Simulation summary

RPBE gives the (10-10) surface of Y2InSe [P63/mmc] an E_ad of N using RPBE of -1.02 eV.

RPBE gives Al3Cu4 [No. 6] an E_ad of N using RPBE of -0.63 eV.